r2SCAN run on Co13La6Sb in #140 finished: distance to the convex hull = 16 meV atom⁻¹, crystal binding energy relative to isolated atoms = 4.56 eV per atom, DOS at the Fermi level = 0.70 per eV per atom, bare Sommerfeld coefficient = 33.0 mJ/(mol K²), crystal density = 7.54 g/cc, ΔEf with SOC = -0.179 eV per atom
r2SCAN run on HfPd5In4 in P4/mmm finished: distance to the convex hull = 59 meV atom⁻¹, crystal binding energy relative to isolated atoms = 4.25 eV per atom, DOS at the Fermi level = 0.36 per eV per atom, bare Sommerfeld coefficient = 8.5 mJ/(mol K²), crystal density = 10.97 g/cc, ΔEf with SOC = -0.602 eV per atom